DFT results

Y2SiCl2 [R-3m] | r2SCAN+rVV10 | cell volume V (hexagonal axes) 392.1 Å³ | number of formula units Z 3